| compound | space group | system | method | remark | result |
|---|---|---|---|---|---|
| TaP(001) (I41md)/ScN(100) (Fm-3m) contact | - | - | r2SCAN+rVV10 with HSE06 band edges | this method failed a lab check: a barrier's change between two metals on one substrate | electron barrier 0.23 eV; hole barrier 0.69 eV |
| monoclinic Al2PuCmO6 | Cm | - | r²SCAN | - | hole mass (at 2° from the normal to the ab plane) 3.0 m_e; hole mass (at 2° from a) 8.6 m_e; hole mass (along b) 9.0 m_e |
| FeTiO3 | Cc | - | r2SCAN+U | - | shear modulus 73 GPa; Young's modulus 192 GPa |
| orthorhombic Bi2SrS4 | Cmcm | - | r2SCAN shifted to the HSE06 gap+SOC | - | calculated onset above band gap 0.21 eV; onset of direct absorption at 10 per μm 1.85 eV; direct absorption at 589 nm 19 per μm; efficiency of an ideal solar cell 0.5 μm thick by direct absorption 22.5 % |
| trigonal MnLiRb2H6 | P-3m1 | - | r²SCAN | - | energy above hull 0.0 meV/atom; cohesive energy 2.32 eV/atom; density 2.70 g/cm³ |
| rhombohedral WSr3O6 | R-3 | La replacing Sr, at the chemical potential limit most favorable to the defect | r2SCAN with HSE06 band edges | further charges may be stable | formation energy with Fermi level at valence band top (charge +1) -3.29 eV; formation energy with Fermi level at valence band top (charge 0) 0.46 eV |
| ZrNiZn4 | Pmma | - | r²SCAN | - | shear modulus 49.4 GPa; Young's modulus 131 GPa; Poisson ratio 0.32; density 7.68 g/cm³; hydrostatic bulk modulus 123 GPa; universal anisotropy index 2.7 |
| orthorhombic Mg3Ca | Cmcm | - | r²SCAN | - | mean Bader basin volume (Ca) 17.0 Å³; mean Bader basin volume (Mg) 30.1 Å³ |
| orthorhombic ordered Hf0.5Ti0.5Se2 | Pmn21 | - | PET-OMat-S (machine-learned potential) | - | highest zone-centre vibration of the computed cell 280.0 cm⁻¹ |
| monoclinic HgAg2SiTe3Se | Cm | - | r2SCAN+rVV10 shifted to the HSE06 gap | - | refractive index at 589 nm (at 60° from a) 3.35; refractive index at 589 nm (at 24° from c) 3.44; refractive index at 589 nm (along b) 3.52 |
| amorphous Y2O3 | - | O interstitial | HSE | this method missed its lab check; a learned potential made the glass; only 2 of 6 sites gave a value | standard deviation over sites of the vertical level above valence band (charge -2 to -1) 0.04 eV |
| monoclinic BiRb2F7 | C2/c | - | r²SCAN | - | energy above hull 0.0 meV/atom; cohesive energy 3.53 eV/atom; density 5.13 g/cm³; formation energy with spin-orbit coupling -2.480 eV/atom |
| hexagonal Mo3VSe8 | P-6m2 | at a temperature of 300 K | r2SCAN+rVV10 | - | frequency below which heat is carried (50%) 67 cm-1; frequency below which heat is carried (90%) 125 cm-1 |
| half-Heusler RhHfSb | - | at a temperature of 600 K | r²SCAN | - | lattice thermal conductivity 8.9 W/(m K); isotopically pure lattice thermal conductivity 9.0 W/(m K); lattice thermal conductivity in 100 nm grains 6.2 W/(m K); lattice thermal diffusivity 4.5 mm²/s; isochoric heat capacity 2.00 MJ/(m³ K); heat capacity weighted anharmonic linewidth percent of frequency 1.0 |
| tetragonal Bi2CdSr | I4/mmm | (116) face | r²SCAN | - | surface energy 0.52 J/m² |
| cubic Mn3Cu2Se4 | P-43m | - | r²SCAN | - | volume 21.6 Å³ per atom |
| tetragonal Al2IrCo2FeMn2 | P-4m2 | - | r²SCAN | - | site moments (Mn) 3.18 μB; site moments (Fe) -1.89 μB; site moments (Ir) 0.21 μB; site moments (Al) -0.04 μB |
| tetragonal WAg2S4 | P-42m | at a temperature of 300 K | r2SCAN+rVV10 | - | median speed (heat carriers along the best direction) 1.9 km/s; median lifetime (heat carriers along the best direction) 15 ps |
| orthorhombic Ga3MnZr4 | Pmm2 | - | r²SCAN | - | volume 19.2 Å³ per atom |
| FeB-type TiSi | - | (100)-plane biaxial strain: +1.6% | HSE | - | lowest optical phonon at the zone centre (negative if imaginary) 173.7 cm⁻¹ |
| YPd5Se | P4/mmm | - | HSE | - | density of states within about 0.2 eV of the Fermi level 0.346 states/eV per atom |
| Si2H6Se | P43212 | - | r2SCAN+rVV10 shifted to the HSE06 gap | - | onset of direct absorption at 1 per μm 4.96 eV; calculated onset above band gap 0.14 eV; onset of direct absorption at 10 per μm 5.20 eV; direct absorption at 589 nm 0.00 per μm; efficiency of an ideal solar cell 0.5 μm thick by direct absorption 0.0 % |
| monoclinic CuGeSiP3 | Cm | - | r²SCAN | - | nearest neighbours (Si–P) 2.21 Å; nearest neighbours (Cu–P) 2.26 Å; nearest neighbours (Ge–P) 2.30 Å |
| tetragonal Pd6YSi | P4/mmm | - | r2SCAN+rVV10 | doubtful: it includes the strain energy of another functional's geometry | formation energy -0.63 eV per atom |